Simulation summary

According to GGA-PBE, CaGd3SbO4 (space group Cm) has a volume of the unit cell of 346.1 Å³, a number of atoms in the cell of 18 and a volume per atom of 19.23 Å³. At the GGA-PBEsol level, Na8Ba3SrMg4(PO4)8 (space group P-3) shows a volume of the unit cell of 669.8 Å³ and a number of formula units Z of 1. At the PET-MAD-S 1.6 (machine-learned potential) level, Ta2W3C2N3 (space group Amm2) shows a volume of the unit cell (20 atoms) of 211.0 Å³ and a volume per atom of 10.55 Å³. According to GGA-PBE, La3YAl4O12 (space group Im-3m) has a volume of the unit cell of 434.4 Å³, a number of atoms in the cell of 40 and a volume per atom of 10.86 Å³. According to r2SCAN meta-GGA, HfPtCu2 (space group P4/mmm) has a volume of the unit cell of 60.15 Å³ and a number of atoms in the cell of 4. According to r²SCAN+U+rVV10, Cs2Cu2MnCl6 (space group C2/m) has a volume of the unit cell of 571.8 Å³ and a number of formula units Z of 2. At the PET-OMat-S (machine-learned potential) level, Sc4Te7Se (space group P1) shows a volume of the unit cell of 364.3 Å³ and a number of formula units Z of 1. At the GGA-PBEsol level, MgZn2O3 (space group Imm2) shows a volume of the unit cell (Z = 2) of 142.1 Å³ and a volume per atom of 11.85 Å³. According to SevenNet-0 (machine-learned potential), brookite titanium dioxide (space group Pbca) has a volume of the unit cell of 265.5 Å³ and a number of formula units Z of 8. At the r²SCAN+D4 level, ZrTi2S6 (space group C2/m) shows a volume of the unit cell (18 atoms) of 373.1 Å³. According to r2SCAN meta-GGA, potassium triniobate (space group Cmcm) has a volume of the unit cell (48 atoms) of 726.2 Å³. According to MS2, TlIF6 (space group R-3m) has a volume of the unit cell (hexagonal axes) of 444.2 Å³ and a number of atoms in the cell of 24. At the GGA-PBEsol level, CuAuSn (space group I4/mmm) shows a volume of the unit cell (12 atoms) of 212.8 Å³. At the GGA-PBEsol level, Pb4CdS4Te (space group I4/m) shows a volume of the unit cell of 521.5 Å³ and a number of atoms in the cell of 20. According to vdW-DF2, Heusler Ru2HfSn has a volume of the unit cell (16 atoms) of 286.9 Å³ and a volume per atom of 17.93 Å³. According to HSE06 hybrid DFT, NbMoRuPt (space group Ama2) has a volume of the unit cell of 245.5 Å³, a number of atoms in the cell of 16 and a volume per atom of 15.34 Å³.